First-principles data

compound  space group  method  E_hull [meV per atom]  atomisation energy per atom [eV/atom]  calculated density [g cm⁻³]
C6H4CuN4O2  P21/c, no. 14  r2SCAN+rVV10  313  5.07  2.15
InGa4S7  Pmn21  r2SCAN+rVV10  83  3.75  3.65